DFT results

1T-SnSe2 in P-3m1 by LDA+SOC -> computed smallest valence-to-conduction band gap at the same k-point 0.833 eV; vs measured: smallest direct gap 1.97 eV (CdI2 type, single crystal, 77 K, allowed direct transitions, optical absorption edge)